Computed values

According to hybrid DFT (HSE06), rhombohedral CaCu4P2 (R-3m, #166) has a unit cell volume (hexagonal axes, 21 atoms) of 316.3 Å³. According to DFT-PBEsol, monoclinic Al4Bi2NP (Pm, #6) has a unit cell volume (Z = 1) of 174.7 Å³. At the PET-MAD-S 1.6 (machine-learned potential) level, trigonal Al2Cu (P-3m1, #164) shows a volume of the unit cell of 42.73 Å³ and a number of formula units Z of 1. At the DFT-PBEsol level, hexagonal B6NbSc2 (P6/mmm, #191) shows a volume of the conventional unit cell of 84.60 Å³ and a number of formula units Z of 1. According to DFT (r2SCAN), AgGa2AsSe2 (I-4m2) has a unit-cell volume of 290.8 Å³ and a number of atoms in the cell of 12. At the DFT (r2SCAN) level, monoclinic AlCu3Ni2O6 (C2/m, #12) shows a unit cell volume (Z = 2) of 244.5 Å³. According to DFT (LDA), SnHg2Zn2Te5 (R3m) has a conventional cell volume (hexagonal axes) of 978.8 Å³, a number of atoms in the cell of 30 and a volume per atom of 32.63 Å³. According to DFT (r2SCAN), tetragonal Al2CaZn2 (I4/mmm, #139) has a unit cell volume of 189.9 Å³, a number of formula units Z of 2 and a volume per atom of 18.99 Å³.